First-principles data

Formula	Symmetry	Functional	States at the Fermi level [per eV per atom]
GaTi5S8	Cm	r2SCAN	0.40